{"compound": "GaBP₂", "space_group": "No. 115", "system": "+1% strain applied along the [001] axis", "method": "DFT (PBEsol)", "remark": "without LO-TO splitting", "maximum zone-center phonon frequency (no LO-TO splitting) [1/cm]": 673}
{"compound": "L12 Pt₃In", "space_group": "No. 221", "method": "PET-MAD-S 1.6 (machine-learned potential)", "remark": "without LO-TO splitting", "maximum zone-center phonon frequency (no LO-TO splitting) [1/cm]": 178}
{"compound": "NH₄Fe(HPO₃)₂", "space_group": "No. 186", "method": "r2SCAN+U+rVV10", "remark": "has imaginary modes; without LO-TO splitting", "maximum zone-center phonon frequency (no LO-TO splitting) [1/cm]": 3472}
{"compound": "Ti₃AuN", "space_group": "No. 221", "system": "+1% (001) biaxial strain", "method": "PET-OMat-S (machine-learned potential)", "remark": "without LO-TO splitting", "maximum zone-center phonon frequency (no LO-TO splitting) [1/cm]": 654}
{"compound": "In2Ga5N6Sb", "space_group": "R3m", "method": "DFT (PBEsol)", "remark": "without LO-TO splitting", "maximum zone-center phonon frequency (no LO-TO splitting) [1/cm]": 720}
{"compound": "MgGeP₂", "space_group": "No. 115", "system": "-0.5% strain applied along the [100] axis", "method": "r2SCAN meta-GGA", "remark": "without LO-TO splitting", "maximum zone-center phonon frequency (no LO-TO splitting) [1/cm]": 394}
{"compound": "Mg₃BeSTe₃", "space_group": "No. 160", "method": "B3LYP", "remark": "without LO-TO splitting", "maximum zone-center phonon frequency (no LO-TO splitting) [1/cm]": 391}
{"compound": "Co₂ZnGe₂", "space_group": "No. 164", "method": "SevenNet-l3i5 (machine-learned potential)", "remark": "without LO-TO splitting", "maximum zone-center phonon frequency (no LO-TO splitting) [1/cm]": 315}
{"compound": "Cd₃Zn₂Se₃STe", "space_group": "No. 8", "system": "-1% strain applied along the [010] axis", "method": "CHGNet 0.3.0+D3(BJ) (machine-learned potential)", "remark": "without LO-TO splitting", "maximum zone-center phonon frequency (no LO-TO splitting) [1/cm]": 236}
{"compound": "Pd₅PtAg₂", "space_group": "No. 10", "method": "EAM (force field)", "remark": "without LO-TO splitting", "maximum zone-center phonon frequency (no LO-TO splitting) [1/cm]": 212}
{"compound": "double perovskite Ba2ScTaO6", "space_group": "Fm-3m", "method": "DFT (PBEsol)", "remark": "without LO-TO splitting", "maximum zone-center phonon frequency (no LO-TO splitting) [1/cm]": 809}
{"compound": "wurtzite CdSe", "system": "-0.75% strain applied along the [112̄0] axis", "method": "r2SCAN meta-GGA", "remark": "without LO-TO splitting", "maximum zone-center phonon frequency (no LO-TO splitting) [1/cm]": 184}
{"compound": "SnN2Se2", "space_group": "C2/m", "method": "r2SCAN+rVV10", "remark": "without LO-TO splitting", "maximum zone-center phonon frequency (no LO-TO splitting) [1/cm]": 2399}
{"compound": "SrVTeO₆", "space_group": "No. 149", "method": "r2SCAN meta-GGA", "remark": "without LO-TO splitting", "maximum zone-center phonon frequency (no LO-TO splitting) [1/cm]": 691}
{"compound": "Al₃BC₃", "space_group": "No. 194", "method": "r2SCAN meta-GGA", "remark": "without LO-TO splitting", "maximum zone-center phonon frequency (no LO-TO splitting) [1/cm]": 1658}
{"compound": "Y4AgAl3", "space_group": "I4/mmm", "method": "HSE06 hybrid DFT", "remark": "without LO-TO splitting", "maximum zone-center phonon frequency (no LO-TO splitting) [1/cm]": 269}